DFT results

La4Y2O9 (C2/m) | DFT (r2SCAN) | volume of the conventional unit cell: 464.7 Å³ | number of formula units Z: 2
SiSn (P6_3mc, #186) | WC | volume of the conventional unit cell: 107.5 Å³ | number of formula units Z: 2 | volume per atom: 26.88 Å³
Bi12GeO20 (I23) | DFT (r2SCAN) | volume of the conventional unit cell: 1060 Å³ | number of atoms in the cell: 66 | volume per atom: 16.06 Å³
γ-Ge3N4 (Fd-3m) | PET-OMat-S+D3(BJ) (machine-learned potential) | volume of the conventional unit cell: 561.4 Å³ | number of formula units Z: 8 | volume per atom: 10.03 Å³
C30H34 (P-1, #2) | r²SCAN+rVV10 | volume of the conventional unit cell: 546.6 Å³ | number of formula units Z: 1
Sr6Fe(CN2)2N3 (P2_12_12, #18) | DFT (r2SCAN) | volume of the conventional unit cell: 561.9 Å³ | number of atoms in the cell: 32
La4YIn5 (P4/mmm, #123) | DFT (r2SCAN) | volume of the conventional unit cell (Z = 1): 300.5 Å³ | volume per atom: 30.05 Å³
TiNiGe (P-62m) | DFT (PBEsol) | volume of the conventional unit cell (9 atoms): 121.5 Å³
Rh2Cd2Tl (P4/mmm, #123) | DFT (r2SCAN) | volume of the conventional unit cell (10 atoms): 194.9 Å³ | volume per atom: 19.49 Å³
cubic antiperovskite Ca3SbN | hybrid DFT (HSE06) | volume of the conventional unit cell (5 atoms): 113.9 Å³
FeCo3Ni3 (P6_3/m, #176) | MEAM (force field) | volume of the conventional unit cell: 156.4 Å³ | number of formula units Z: 2
CsTa14W20Sb4 (P4/mmm) | DFT (r2SCAN) | volume of the conventional unit cell (39 atoms): 745.7 Å³ | volume per atom: 19.12 Å³
Li5ReO6 (C2/m, #12) | DFT (PBEsol) | volume of the conventional unit cell (24 atoms): 205.3 Å³
HfZr3O8 (Pm-3m, #221) | DFT (PBEsol) | volume of the conventional unit cell: 129.5 Å³ | number of formula units Z: 1
Cu3Os4O12 (C2/m) | r²SCAN+U | volume of the conventional unit cell: 478.8 Å³ | number of formula units Z: 2
HfSnGeSiO8 (Imm2, #44) | LAK | volume of the conventional unit cell: 254.3 Å³ | number of atoms in the cell: 24 | volume per atom: 10.60 Å³
TaNbW2S8 (Cmm2, #35) | DFT (PBE) | volume of the conventional unit cell: 475.1 Å³ | number of atoms in the cell: 24
EuSi2 (P6/mmm, #191) | DFT (r2SCAN) (remark: not the ground state) | volume of the conventional unit cell (Z = 1): 61.32 Å³
BaCaPd4As4 (I4/mmm) | DFT (r2SCAN) | volume of the conventional unit cell: 413.5 Å³ | number of formula units Z: 2
Y2Zr2N3 (C2/m) | DFT (PBEsol) | volume of the conventional unit cell (14 atoms): 211.4 Å³
BaSrBiAsO6 (R3, #146) | hybrid DFT (HSE06) | volume of the conventional unit cell (hexagonal axes): 419.7 Å³ | number of atoms in the cell: 30 | volume per atom: 13.99 Å³
Be16GeSi15As32 (I-4) | r²SCANh | volume of the conventional unit cell: 2418 Å³ | number of formula units Z: 2
MgAgAs-type HfNiSn | DFT (PBEsol) | volume of the conventional unit cell: 220.4 Å³ | number of formula units Z: 4 | volume per atom: 18.37 Å³
Ni3Pt (P-6m2, #187) | DFT (PBE) | volume of the conventional unit cell (Z = 1): 49.84 Å³